Calculated properties

1. triclinic Cd2Mn2O7 (P-1, #2): r2SCAN+U formation energy from the elements -1.39 eV per atom
2. orthorhombic ZnPt3O6 (Cmmm, #65): HSE06 formation energy from the elements -0.73 eV per atom
3. monoclinic RbMoO3Cl (P2_1/m, #11): HSE06 (remark: doubtful: it includes the strain energy of another functional's geometry) formation energy from the elements -1.80 eV per atom
4. tetragonal Na2ZnSnSe4 (I-42m, #121), ordered I-42m structure with 33% unlike-atom pairs: HSE06 formation energy from the elements -0.78 eV per atom
5. rhombohedral ScZrMoTc3 (R3m, #160): r²SCAN formation energy from the elements -0.28 eV per atom
6. YSc2O4 (Pmc21), no spin: r²SCAN formation energy from the elements -3.61 eV per atom
7. rhombohedral LaYSe2F2 (R-3m, #166): r2SCAN+rVV10 formation energy from the elements -3.24 eV per atom
8. monoclinic Ta3WAs4 (Cc, #9): SevenNet-l3i5 (machine-learned potential) (remark: doubtful: it relaxed to a cell whose proportions differ from the given one's by over 8%) formation energy from the elements -0.41 eV per atom
9. monoclinic Sc4PTeSeS (P2/m, #10): LDA (remark: doubtful: it includes the strain energy of another functional's geometry) formation energy from the elements -1.75 eV per atom
10. hexagonal LaGdH2I4 (P-6m2, #187): r2SCAN+rVV10 formation energy from the elements -1.44 eV per atom
11. hexagonal ScZnSi (P6_3/mmc, #194): r²SCAN formation energy from the elements -0.59 eV per atom
12. hexagonal YV6Sn2Ge4 (P6/mmm, #191): r²SCAN formation energy from the elements -0.39 eV per atom